Task: estimate the HSE06 with spin–orbit coupling result for MgSb4Te7 [P-3m1].
Answer: relaxation-time-normalized electrical conductivity of the undoped crystal parallel to the a axis at 300 K 0.075 ×10¹⁸ per Ω m s, relaxation-time-normalized electrical conductivity of the undoped crystal parallel to the a axis at 600 K 0.61 ×10¹⁸ per Ω m s and relaxation-time-normalized electrical conductivity of the undoped crystal parallel to the a axis at 900 K 1.5 ×10¹⁸ per Ω m s

Task: estimate the HSE06 with spin–orbit coupling result for the junction between Zn0.5625Cd0.4375S0.9375Se0.0625 and Zn0.625Cd0.375S0.8125Se0.1875, (001) orientation, at the in-plane lattice constant of GaAs.
Answer: ΔEc (second layer relative to the first layer) 0.038 eV, ΔEv (first layer relative to the second layer) -0.097 eV, theoretical band gap Eg of the first layer 2.527 eV and theoretical band gap Eg of the second layer 2.468 eV

Q: What does GGA-PBEsol give for CaMgSe2 [P4/mmm] (biaxially strained by -1.5% in the (100) plane)?
A: The theoretical minimum direct energy gap is 1.390 eV.

Task: estimate the r2SCAN+rVV10 result for Pmc21 AlInN2(100) [wurtzite (11-20)] on P-4m2 Si3Ge(110) [diamond structure (100)].
Answer: shortest distance across the interface 1.74 angstrom and interfacial dipole energy -0.861 eV

Task: estimate the r²SCAN result for C49-TiSi2 on ZnTe(110).
Answer: interfacial energy 0.95 J/m²

Task: estimate the r²SCAN result for alpha-RuP4 [P21/c].
Answer: NN P–P separation 2.18 angstrom and dNN(Ru–P) 2.37 angstrom

Task: estimate the r2SCAN with spin–orbit coupling result for BaLaCuSe3 [Cmcm].
Answer: thermoelectric power of the undoped crystal at 900 K with density-of-states scattering -750 uV/K

Q: What does r²SCAN give for La2Co3Si [R-3m]?
A: The N(EF) is 0.56 per eV per atom.

Q: What does r2SCANh give for C15 LaPt2 [Fd-3m]?
A: The net magnetic moment μ is 0.0 μB per atom.

Q: What does HSE give for Mo2TaNbAs6 [Cm] (at 3 GPa)?
A: The atomic volume is 17 Å³/atom.

Q: What does r2SCAN+DMFT at 600 K with a fixed double counting give for Cr5B3 [I4/mcm] (double counting: fixed, bands: r2scan, kelvin: 600)?
A: The DMFT magnetic-ion character of the band-edge states (lesser of the two edge values, 0 if there is no gap or a broad band defines it) is 0.00 %.

Q: What does r²SCAN give for SrPbGa4O8 [Imm2]?
A: The n-type DOS effective mass is 1.6 mₑ, the conduction band effective density of states Nc at 300 K is 5.2e+19 cm⁻³, the CB1–CB2 separation is 1.01 eV, the hole effective mass mh* is 4.2 mₑ, the mh* (DOS) is 9.2 mₑ and the valence band effective density of states Nv at 300 K is 7e+20 cm⁻³.

Q: What does r2SCAN+rVV10 give for ZnSe(110) [F-43m] with a TaC(100) [Fm-3m] overlayer (remark: this method failed a lab check: work of separation)?
A: The ideal work of separation is 0.604 J/m².

Task: estimate the r²SCAN result for Hf6Fe5Ga [Immm].
Answer: theoretical band gap including spin-orbit coupling 0.00 eV

Q: What does r2SCAN+rVV10 give for Sn4TeSe4 [I4/m]?
A: The free-carrier plasma energy without interband screening is 3.67 eV, the minimum unscreened plasma energy over polarizations is 3.49 eV, the lowest plasmon frequency is 15.86 eV, the absorptance averaged over the solar spectrum in the opaque limit is 51 %, the luminous transmittance of a 10 nm thick film is 17 % and the width of the hyperbolic frequency range is 0.00 eV.

Q: What does r2SCAN+U give for YFeSc2O6 [P-1]?
A: The largest atomic magnetic moment is 4.04 Bohr magnetons, the volume magnetization μ0M is 0.00 T and the E(lowest non-FM order) − E(FM) is -4 meV per magnetic atom.

Task: estimate the DD-RSH-CAM result for a missing tellurium atom (v_Te) in SrCuTeF [P4/nmm] (remark: further charges may be stable).
Answer: trap level Et − Ev (2+/0) 0.92 eV, trap depth Ec − Et (2+/0) 2.32 eV, trap level Et − Ev (0/-) 2.35 eV, trap depth Ec − Et (0/-) 0.89 eV, trap level Et − Ev (-/2-) 2.64 eV and trap depth Ec − Et (-/2-) 0.60 eV

Q: What does BLYP give for Ga4PN3 [Cm] (remark: doubtful: it includes the strain energy of another functional's geometry)?
A: The formation energy referenced to the P63mc phases of GaN and GaP is 217.6 meV per atom.

Q: What does r2SCAN+U give for Ba2VO(PO4)2 [C2/c]?
A: The bulk modulus B is 57 GPa.

Task: estimate the r2SCAN+rVV10 shifted to the HSE06 gap result for K3NpTi2Te6 [C2/m].
Answer: theoretical onset–gap separation (E_onset − E_gap) 0.47 eV, direct absorption onset at α = 10 μm⁻¹ 1.46 eV, coefficient of direct absorption for 589 nm light 18 per μm and theoretical maximum power conversion efficiency of a 0.5 μm thick solar cell from direct absorption 18.1 %

Q: What does r²SCAN give for the SrIrSi2(110) surface [Cmcm] (top layer Sr, then Si)?
A: The E_vac − EF is 2.5 eV.

Q: What does r²SCAN give for TlLuP2S6 [P21]?
A: The valence-band separation Ev1 − Ev2 is 0.10 eV.

Q: What does r²SCAN give for Sr2ScAlS5 [Cmc21]?
A: The effective mass of electrons along the crystallographic a axis is 0.39 mₑ, the electron effective mass along the c axis is 0.73 mₑ and the electron effective mass along b is 2.6 mₑ.

Task: estimate the r²SCAN result for LaYPS [R3m].
Answer: average imaginary part of the interband relative permittivity (800–2500 nm) 1.5